## Ni2PrSb2 (space group No. 139)
r²SCAN results
states at Fermi level with spin-orbit coupling: 0.36 per eV per atom

## BaRu(AsO4)2 (space group P-3)
HSE06 results
calculated least direct gap: 1.93 eV

## Pt4Tm3 (space group No. 148)
r²SCAN results
nearest neighbours (Tm–Pt): 2.81 Å
nearest neighbours (Pt–Pt): 2.82 Å

## Pnma Sb2S3(100) on I-42d AgInSe2(101)
r²SCAN+rVV10 results
work of separation: 0.234 J/m²
shortest distance across: 2.65 Å
interface dipole: -0.446 eV

## Mg4Rh3Pt (space group I4/mmm)
r²SCAN results
interband ε2 (3 eV): 8.2
interband ε2 (5 eV): 5.5

## Cu2Ga2MgTi (space group No. 164), in the unit cell of MgScCu2Ga2
LDA+SOC results
density of states within about 0.2 eV of the Fermi level: 0.352 states/eV per atom

## amorphous Zn0.56In0.28Si0.16O1.3
r²SCAN+rVV10 results
remark: a learned potential made the glass
density: 5.435 g/cm³
Young's modulus: 91.7 GPa
mean coordination of the cations: 4.61
mean bond length: 1.996 Å
formation energy: -1.92 eV/atom

## BrCl2Cr (space group No. 12)
r²SCAN+U+rVV10 results
site moments (Cr): 2.77 μB
site moments (Br): -0.05 μB